formula & space group & case & functional & remark & result \\
\hline
TiPtGe & P42/mmc & - & r2SCAN & - & D(E) averaged from about 0.4 eV below to about 0.4 eV above E$_{F}$ 0.610 states/eV per atom; ΔE relative to the F$\bar{4}$3m configuration 332.9 meV/atom \\
V$_{6}$SiC$_{3}$ & P2$_{1}$/m & indium on the silicon site, 1 in 4 & r2SCAN+SOC & - & D(E) averaged from about 0.4 eV below to about 0.4 eV above E$_{F}$ 0.641 states/eV per atom \\
Mo$_{3}$Si$_{4}$C$_{7}$ & R3m & - & optB88-vdW & - & D(E) averaged from about 0.4 eV below to about 0.4 eV above E$_{F}$ 0.373 states/eV per atom \\
HfNb2WC3 & R3m & - & r2SCAN+SOC & - & D(E) averaged from about 0.4 eV below to about 0.4 eV above E$_{F}$ 0.338 states/eV per atom \\
tin ditelluride (SnTe$_{2}$) & Pa$\bar{3}$ & - & SG4 & doubtful & D(E) averaged from about 0.4 eV below to about 0.4 eV above E$_{F}$ 0.579 states/eV per atom \\
MnCrB2 & I-4m2 & 1 + 1 superlattice & HSE06 & - & D(E) averaged from about 0.4 eV below to about 0.4 eV above E$_{F}$ 0.271 states/eV per atom; spin polarisation of the electronic states near the Fermi level -3.23 %; maximum atom-resolved spin moment 2.693 Bohr magnetons \\
zirconium(III) nitride (ZrN) & I4/mmm & under +1.6% of biaxial strain in the (001) plane & PBEsol & - & D(E) averaged from about 0.4 eV below to about 0.4 eV above E$_{F}$ 0.322 states/eV per atom \\
Al$_{7}$Ti$_{6}$ & R$\bar{3}$m & - & HSE12s & - & D(E) averaged from about 0.4 eV below to about 0.4 eV above E$_{F}$ 0.389 states/eV per atom \\